Computed values

compound & system & method & metastable charge-state transition level (+/2+) referenced to the VBM [eV] & metastable charge-state transition level (0/+) referenced to the VBM [eV] & metastable charge-state transition level (-/0) referenced to the VBM [eV] \\
\hline
cubic GaAs & complex formed by an As-site vacancy and a Be substitutional on Ga & r2SCAN & 0.25 & -0.09 & 0.88 \\